Calculated properties

r2SCAN+rVV10 gives FeBaSeO6 (P312) a volume of the conventional unit cell of 119.8 Å³ and a number of atoms in the cell of 9.